According to PET-OMat-S (machine-learned potential), OsCuC₅N₆O (I4mm) has a unit cell volume (Z = 2) of 607.1 Å³.
According to DFT-PBE, Li3NiC4 (Immm) has a cell volume of 164.4 Å³, a number of atoms in the cell of 16 and a volume per atom of 10.28 Å³.
At the DFT-PBEsol level, InGa₂N₃ (P3m1) shows a unit cell volume of 76.11 Å³ and a number of atoms in the cell of 6.
According to DFT-PBE, Ta₂VCN₂ (P3m1) has a volume of the unit cell of 62.10 Å³ and a number of formula units Z of 1.
According to r2SCAN+rVV10, V₁₄Mo₁₄O₇₆Te (P1) has a cell volume of 1429 Å³, a number of formula units Z of 1 and a volume per atom of 13.61 Å³.
According to DFT-r2SCAN, WSO₆ (P4mm) has a cell volume (8 atoms) of 96.44 Å³ and a volume per atom of 12.06 Å³.
According to DFT-r2SCAN, Zr₂N (P4₂/mnm) has a unit-cell volume of 96.72 Å³ and a number of formula units Z of 2.
At the DFT-PBEsol level, MoO3 (Pm-3m) (remark: doubtful: two programs disagree under PBEsol) shows a volume of the unit cell of 54.45 Å³ and a number of formula units Z of 1.